[PBEsol] Ca4P6N12Te (No. 217): unit cell volume (46 atoms) = 673.9 Å³, volume per atom = 14.65 Å³
[PBEsol] Sr2CuAu3Sn4 (P1): conventional cell volume = 240.3 Å³, number of atoms in the cell = 10, volume per atom = 24.03 Å³
[HSE12s+SOC] CuLi (Pm-3m): unit cell volume = 26.90 Å³, number of atoms in the cell = 2, volume per atom = 13.45 Å³
[r2SCAN] AlW3 (No. 223): volume of the conventional unit cell = 122.9 Å³, number of formula units Z = 2, volume per atom = 15.36 Å³
[SCAN+rVV10] ordered Cd0.5Mg0.5Se0.25Te0.75 (No. 156): volume of the conventional unit cell (8 atoms) = 256.1 Å³
[r2SCAN] Cu3RbO2 (No. 164): unit cell volume (Z = 1) = 116.6 Å³, volume per atom = 19.44 Å³
[rSCAN] IrMo (No. 164): volume of the conventional unit cell (8 atoms) = 120.8 Å³
[MACE-MPA-0 (machine-learned potential)] Al3NiCo2 (No. 123): unit-cell volume (Z = 1) = 70.30 Å³
[r2SCANh] stannite HgCu2GeTe4: cell volume (Z = 2) = 456.3 Å³
[LDA] BaLi2RbSe4 (No. 107): unit cell volume (Z = 2) = 386.8 Å³
[PBEsol] AuYO2 (No. 194): volume of the unit cell = 129.3 Å³, number of atoms in the cell = 8, volume per atom = 16.17 Å³
[HSE06] MnCd7Cu16Si8S32 (No. 8): volume of the unit cell (128 atoms) = 2484 Å³, volume per atom = 19.41 Å³
[r2SCAN] Pd7Ta6 (No. 166): unit-cell volume (hexagonal axes, 39 atoms) = 633.1 Å³, volume per atom = 16.23 Å³
[HSEsol] ZnMg2Te3 (No. 9): unit-cell volume = 751.2 Å³, number of atoms in the cell = 24
[HSE06] BaSiAs2 (No. 122): unit cell volume = 433.4 Å³, number of atoms in the cell = 16, volume per atom = 27.09 Å³
[PET-OMat-S (machine-learned potential)] Mg2Li (No. 164): unit cell volume (Z = 2) = 130.4 Å³
[PBEsol] Au2Hg2Pt4Zr (No. 44): volume of the conventional unit cell = 306.0 Å³, number of atoms in the cell = 18, volume per atom = 17.00 Å³
[r2SCAN+D3(BJ)] Sn2Cu3Au3 (No. 38): volume of the conventional unit cell = 267.7 Å³, number of formula units Z = 2
[r2SCAN+rVV10] PbSnF8 (Pmma): unit cell volume (20 atoms) = 244.6 Å³
[r2SCAN] ScIn2N3 (Cm): volume of the conventional unit cell (Z = 24) = 2064 Å³
[MACE-MPA-0 (machine-learned potential)] PdCu6Ge (P-6m2): cell volume (Z = 1) = 102.9 Å³
[LDA] AlMn3C (No. 221): unit cell volume = 51.65 Å³, number of formula units Z = 1, volume per atom = 10.33 Å³
[r2SCAN] InCu2Zr3 (No. 123): volume of the conventional unit cell (Z = 1) = 113.1 Å³
[PBEsol] LaYLuScO6 (R3): conventional cell volume (hexagonal axes, 30 atoms) = 467.6 Å³, volume per atom = 15.59 Å³